Compound, Symmetry, Method, Result
monoclinic W4Zn3CuO16, "P2, monoclinic", r²SCAN, upper limit of the energy barrier to polarisation reversal 116 meV atom⁻¹; upper bound to the double-well depth of the polar distortion 116 meV atom⁻¹; E_nonpolar − E_polar 116 meV atom⁻¹
monoclinic InB3O6, "C2, monoclinic", r²SCAN, upper limit of the energy barrier to polarisation reversal 610 meV atom⁻¹; ideal polarisation reversal field (upper limit) 189 MV/cm; E_nonpolar − E_polar 610 meV atom⁻¹
Ag2CdSiS4, Pmn21, r²SCAN, upper limit of the energy barrier to polarisation reversal 231 meV atom⁻¹; upper bound to the double-well depth of the polar distortion 231 meV atom⁻¹; ideal polarisation reversal field (upper limit) 56.0 MV/cm; E_nonpolar − E_polar 231 meV atom⁻¹